First-principles data

Calculations on MnPt2Zn in R-3m, #166 with MACE-MPA-0 (machine-learned potential) yield a cell volume V (hexagonal axes, 12 atoms) of 177.5 Å³.

With r2SCAN+U, we obtain for Cd3MnO4 in Pm-3m, #221 a volume of the conventional unit cell (Z = 1) of 100.9 Å³ and a volume per atom of 12.61 Å³.

Calculations on BaAl2HfO6 in P4/mmm, #123 with r²SCAN yield a unit-cell volume of 104.2 Å³ and a number of formula units Z of 1.

Calculations on Li3AgLu4Te8 in P-3m1, #164 with HSE06 yield a unit cell volume of 444.8 Å³ and a number of atoms in the cell of 16.